Computed values

r2SCAN+rVV10 run on BiNaKRb in P6_3mc finished: mean Bader basin volume (Rb) = 34.5 Å³, mean Bader basin volume (K) = 27.2 Å³, mean Bader basin volume (Na) = 14.8 Å³, mean Bader basin volume (Bi) = 85.4 Å³
DFT (r2SCAN) run on Co3Ni2Ir2 in C2/m finished: resistivity times mean free path along worst axis = 12.1 ×10⁻¹⁶ Ω m², spin polarisation of current = 34 %
AMSET without the carriers' screening of phonons (r2SCAN's bands fitted to HSE06's, with spin-orbit coupling) run on CdPb3Se4 in R-3m finished: mobility of holes at 600 K by AMSET = 63 cm²/(V s), peak power factor with holes at 600 K by AMSET = 3.4 μW/(cm K²), Seebeck coefficient with 10¹⁹ holes per cm³ at 600 K by AMSET = 185 μV/K, peak figure of merit with holes at 600 K for an assumed lattice = 0.17, mobility of holes at 600 K by AMSET along the second-best axis = 66 cm²/(V s), rate at which polar phonons scatter holes in the pure crystal at 600 K = 122.8 per ps
DFT (r2SCAN) run on Ti2Pb3O7 in I4/mmm finished: density = 8.63 g/cm³, energy above competing phases = 67 meV/atom, cohesive energy = 5.40 eV/atom
DFT (r2SCAN) run on HgCd2Se3 in P3m1 finished: shear modulus (Hill average) = 14.70 GPa, Young's modulus (Hill average) = 40.27 GPa, elastic constant C11 = 76.48 GPa, elastic constant C12 = 41.74 GPa, elastic constant C13 = 36.59 GPa
r2SCAN+rVV10 with HSE06 band edges run on Fm-3m PbSe(111) on Pnnm FeP2(010) finished: valence offset (film less substrate) = 1.24 eV, conduction offset (film less substrate) = -0.0667 eV
PBEsol+D3 run on C5H8NO3PSe in P21/c (remark: doubtful) finished: hole mass (harmonic mean over directions) = 5.545 m_e
r2SCAN+rVV10 run on C12H8CdI2N2 in C2/c finished: formation energy = -0.08 eV per atom